Simulation summary

With r2SCAN+U, we obtain for monoclinic CsVHP3O10 (space group C2/c, #15) a distance to the convex hull of 0.0 meV atom⁻¹ and a calculated density of 3.23 g/cc. With DFT (r2SCAN), we obtain for orthorhombic RbSO3F (space group Pnma, #62) a distance to the convex hull of 0.0 meV atom⁻¹, a cohesive energy per atom of 4.17 eV atom⁻¹ and a calculated density of 3.04 g/cc. With r2SCAN+rVV10, we obtain for triclinic C10H11NO3S (space group P-1, #2) a distance to the convex hull of 226 meV atom⁻¹, a cohesive energy per atom of 4.82 eV atom⁻¹ and a calculated density of 1.56 g/cc. Calculations on monoclinic Rb3TaBr2F6 (space group C2/m, #12) with DFT (r2SCAN) yield a distance to the convex hull of 63 meV atom⁻¹, a cohesive energy per atom of 4.46 eV atom⁻¹, a calculated density of 3.41 g/cc and a formation energy per atom including spin-orbit coupling of -2.947 eV atom⁻¹. Calculations on Rb2VCl4F2 (space group C2/m) with r2SCAN+U+rVV10 yield a distance to the convex hull of 0.0 meV atom⁻¹ and a calculated density of 3.05 g/cc. Calculations on Rb2PtI2Cl4 (space group I4/mmm) with r2SCAN+rVV10 yield a distance to the convex hull of 20 meV atom⁻¹, a cohesive energy per atom of 3.09 eV atom⁻¹, a calculated density of 4.58 g/cc and a formation energy per atom including spin-orbit coupling of -1.319 eV atom⁻¹. Calculations on rhombohedral Cs6NpO6 (space group R-3, #148) with r2SCAN+U yield a distance to the convex hull of 0.0 meV atom⁻¹ and a calculated density of 5.78 g/cc. Calculations on monoclinic Li3FeO4 (space group P2/c, #13) with r2SCAN+U yield a distance to the convex hull of 0.0 meV atom⁻¹ and a calculated density of 3.57 g/cc. Calculations on rhombohedral K3Pr3US8 (space group R-3m, #166) with r2SCAN+rVV10 yield a distance to the convex hull of 34 meV atom⁻¹ and a calculated density of 3.89 g/cc. Calculations on monoclinic K3PuF6 (space group P21/c, #14) with r2SCAN+U yield a distance to the convex hull of 39 meV atom⁻¹ and a calculated density of 4.06 g/cc. With r2SCAN+rVV10, we obtain for monoclinic Ho4Te3S4 (space group C2/m, #12) (remark: 4f levels left out) a distance to the convex hull of 0.0 meV atom⁻¹, a calculated density of 6.58 g/cc and a formation energy per atom including spin-orbit coupling of -1.981 eV atom⁻¹. With r2SCAN+rVV10, we obtain for Ga(NO2)(NO3)4 (space group C2) a distance to the convex hull of 0.0 meV atom⁻¹, a cohesive energy per atom of 3.81 eV atom⁻¹ and a calculated density of 2.49 g/cc. Calculations on monoclinic C14H16MnN2O6 (space group P21/c, #14) with r2SCAN+rVV10 yield a distance to the convex hull of 150 meV atom⁻¹, a cohesive energy per atom of 4.94 eV atom⁻¹ and a calculated density of 1.69 g/cc. Calculations on SmCo(SeO3)2Cl (space group P-1) with r2SCAN+U (remark: 4f levels left out) yield a distance to the convex hull of 0.0 meV atom⁻¹, a calculated density of 4.87 g/cc and a total magnetic moment without the 4f contribution of 0.00 μB per formula unit. Calculations on trigonal Gd2SiCl2 (space group P-3m1, #164) with r2SCAN+rVV10 yield a distance to the convex hull of 10 meV atom⁻¹, a cohesive energy per atom of 5.01 eV atom⁻¹ and a calculated density of 5.15 g/cc. Calculations on cubic La3YO6 (space group Ia-3, #206) with DFT (r2SCAN) yield a distance to the convex hull of 23 meV atom⁻¹, a cohesive energy per atom of 7.00 eV atom⁻¹ and a calculated density of 5.70 g/cc.